First-principles data

Within r2SCAN, Zr2Mn3Ge (C2/m) is found to have an electric field gradient V_zz at Zr of -3.78 ×10²¹ V/m², an EFG asymmetry (Zr) of 0.08, an unsigned quadrupole coupling constant (QCC) of Zr of 16.1 MHz, a highest nuclear quadrupole resonance frequency of zirconium of 4.83 MHz, an electric field gradient V_zz at Ge of 2.30 ×10²¹ V/m² and an EFG asymmetry (Ge) of 0.18.

Within r2SCAN+rVV10, TlAg2GaTe4 (I-4) is found to have an electric field gradient V_zz at Te of -28.6 ×10²¹ V/m² and an EFG asymmetry (Te) of 0.73.

Within r2SCAN, LaAg2As2 (I4/mmm) is found to have an electric field gradient V_zz at La of 6.59 ×10²¹ V/m², an EFG asymmetry (La) of 0.00, an unsigned quadrupole coupling constant (QCC) of La of 32.8 MHz, a highest nuclear quadrupole resonance frequency of lanthanum of 7.03 MHz, an electric field gradient V_zz at Ag of 0.93 ×10²¹ V/m² and an EFG asymmetry (Ag) of 0.00.

hexagonal zirconium(II) oxide was studied in r2SCAN, where its electric field gradient V_zz at O equals -1.28 ×10²¹ V/m², its EFG asymmetry (O) equals 0.07, its unsigned quadrupole coupling constant (QCC) of O equals 0.790 MHz and its highest nuclear quadrupole resonance frequency of oxygen equals 0.237 MHz.